DFT results

Crystal, Space group, Method, Result
TaNb₃Au₆, Amm2, DFT-r2SCAN, cell volume 348.6 Å³; number of atoms in the cell 20; volume per atom 17.43 Å³
DyIr₄Ge₂, P4₂/mnm, DFT-PBE, conventional cell volume (Z = 2) 234.4 Å³; volume per atom 16.74 Å³
Co₂Ir₄GaAl, P4/mmm, DFT-PBEsol, unit cell volume (8 atoms) 104.7 Å³
SbI3Cl8, P-1, r²SCAN+D3(BJ), unit cell volume (Z = 1) 376.2 Å³
LiYbTe2, P4/mmm, PET-OMat-S (machine-learned potential), conventional cell volume 110.6 Å³; number of formula units Z 1; volume per atom 27.66 Å³
Hf2FeGa3, P63/mmc, DFT-r2SCAN, cell volume V (12 atoms) 191.9 Å³; volume per atom 15.99 Å³
NbAg, R3̄m, DFT-PBE, conventional cell volume (hexagonal axes) 107.6 Å³; number of formula units Z 3; volume per atom 17.94 Å³
CdHgSSe, R3m, PW91, unit cell volume (hexagonal axes) 331.5 Å³; number of formula units Z 3; volume per atom 27.62 Å³